DFT results

Q: What does DFT (r2SCAN) give for ordered Sc0.4Ga0.4In0.2N in No. 71?
A: The cell volume V (20 atoms) is 218.8 Å³ and the volume per atom is 10.94 Å³.

Q: What does r²SCAN+rVV10 give for Tl2TiBr6 in No. 225?
A: The cell volume V (Z = 4) is 1067 Å³.

Task: estimate the DFT (r2SCAN) result for Na2BaSnO4 in No. 121.
Answer: cell volume V (16 atoms) 256.0 Å³

Q: What does DFT (PBEsol) give for ordered MgS0.5Te0.5 in No. 160?
A: The cell volume V (hexagonal axes) is 661.1 Å³, the number of atoms in the cell is 24 and the volume per atom is 27.55 Å³.

Task: estimate the DFT (r2SCAN) result for TiGe2O6 in P42/mnm.
Answer: cell volume V (Z = 2) 174.4 Å³

Q: What does revTPSS give for rock-salt PbSe in Fm-3m?
A: The cell volume V is 233.0 Å³, the number of atoms in the cell is 8 and the volume per atom is 29.13 Å³.

Q: What does DFT (r2SCAN) give for BaSrAuGe2Si in No. 69?
A: The cell volume V (Z = 8) is 1246 Å³ and the volume per atom is 25.95 Å³.

Q: What does DFT (r2SCAN) give for MoSnPtTe6 in No. 8?
A: The cell volume V (18 atoms) is 519.6 Å³.

Task: estimate the rev-vdW-DF2 result for MoSeTe in No. 164.
Answer: cell volume V (Z = 2) 137.2 Å³

Task: estimate the r²SCAN+U result for Rb6Mn3Cl14 in No. 143.
Answer: cell volume V (23 atoms) 774.2 Å³

Q: What does B3LYP give for AuTeI in P21/c (remark: it relaxed far from the starting structure)?
A: The cell volume V is 744.8 Å³, the number of formula units Z is 4 and the volume per atom is 62.07 Å³.

Q: What does DFT (PBEsol) give for KAgF2 in Pmma?
A: The cell volume V (8 atoms) is 128.5 Å³ and the volume per atom is 16.07 Å³.

Task: estimate the r²SCAN+rVV10 result for UBi2 in No. 129.
Answer: cell volume V 182.1 Å³, number of atoms in the cell 6 and volume per atom 30.35 Å³

Task: estimate the DFT (r2SCAN) result for BaTiBi2 in No. 63.
Answer: cell volume V (Z = 4) 542.9 Å³

Task: estimate the hybrid DFT (HSE06) result for Cs3La3TeS5 in No. 8.
Answer: cell volume V 827.6 Å³ and number of atoms in the cell 24

Q: What does r²SCAN+U give for Li4WO5 in I4?
A: The cell volume V (Z = 2) is 176.8 Å³.